{"compound": "HfZr", "space_group": "P-6m2", "method": "r²SCAN", "volume [Å³ per atom]": 22.9}
{"compound": "La5O12Ti2", "space_group": "C2/m", "method": "r²SCAN", "volume [Å³ per atom]": 15.2}
{"compound": "ordered LiMg0.5Hg0.5Bi", "space_group": "P-4m2", "method": "LDA", "volume [Å³ per atom]": 25.2}
{"compound": "GaLaZn", "space_group": "Imm2", "method": "HSE03+SOC", "volume [Å³ per atom]": 22.9}